Co3Pt3Ni2 (space group No. 71)
functional: EAM (force field)
conventional cell volume: 195.5 Å³
number of atoms in the cell: 16

gamma-molybdenum monocarbide
functional: DFT-PBE
unit cell volume (Z = 1): 20.75 Å³

Hf2TiCN2 (space group I4mm)
functional: DFT-PBEsol
cell volume V (Z = 2): 132.5 Å³

Co3Cu4Pt (space group No. 156)
functional: SevenNet-0 (machine-learned potential)
volume of the conventional unit cell: 97.34 Å³
number of atoms in the cell: 8

EuYb2P2 (space group No. 164)
functional: DFT-r2SCAN
cell volume V: 133.6 Å³
number of formula units Z: 1

RbLiCdS2 (space group No. 119)
functional: rSCAN
conventional cell volume: 242.7 Å³
number of formula units Z: 2

SnReS4 (space group No. 51)
functional: rev-vdW-DF2
volume of the unit cell (12 atoms): 242.5 Å³

Nb5GaSn2 (space group No. 140)
functional: r2SCAN+rVV10
cell volume V: 582.4 Å³
number of formula units Z: 4